Computed values

tetragonal Ba₂Ga₃Pt₄Sn in #115 was studied in r²SCAN, where its density of states at the Fermi level equals 0.51 per eV per atom.
EuPdP in P63/mmc was studied in r²SCAN, where its shear modulus equals 39.7 GPa, its Young's modulus equals 104 GPa, its Poisson's ratio ν equals 0.31, its crystal density equals 7.76 g/cc, its bulk modulus under hydrostatic loading equals 84.5 GPa and its A^U equals 0.30.